1. Si, doped with 10^19.42 cm⁻³ Ga, grown at 1200 °C: HSE with exchange set by host (25% Si, 33% Ge) base-10 logarithm of the hole concentration per cm³ 19.42, common logarithm of the compensating charge per cubic centimetre 12.51, log₁₀(solubility/cm⁻³) 20.06, dopant supersaturation -0.333 eV
2. BAs, doped with 10^18.78 cm⁻³ Be, grown at 900 °C with anion share 0.2: VASP (PBEsol) base-10 logarithm of the hole concentration per cm³ 18.78, acceptor ionization energy 0.0454 eV, dopant supersaturation -0.458 eV
3. GaP grown in a hydrogen ambient (10^−2 bar, 700 °C, anion share 0.2) with Zn at a doping level of 10^18.5 cm⁻³ and given a post-growth anneal at 500 °C: VASP (PBEsol with hybrid band edges) base-10 logarithm of the hole concentration per cm³ 18.22, acceptor ionization energy 0.0451 eV, log₁₀(solubility/cm⁻³) 18.41, dopant supersaturation 0.0199 eV
4. SnS, doped with 10^19.05 cm⁻³ Na, grown at 350 °C with anion share 1: HSE (33% exact exchange) defect energies in mass action base-10 logarithm of the hole concentration per cm³ 19.05, common logarithm of the compensating charge per cubic centimetre 13.43, dopant supersaturation -0.0510 eV